Compound  Space group  Method  Volume by AFQMC [Å³ per atom]  Bulk modulus by AFQMC [GPa]
NaGe2N3  Cmc21  AFQMC on the volume (with the RPA's size correction and r2SCAN's curve)  12.23  147